Simulation summary

compound & symmetry & functional & result \\
\hline
Ir2S3 & Pbcn & OFR2 & cell volume V 313.4 Å³; number of formula units Z 4 \\
MgBa & Pm3̄m & LDA & cell volume V (2 atoms) 75.24 Å³; volume per atom 37.62 Å³ \\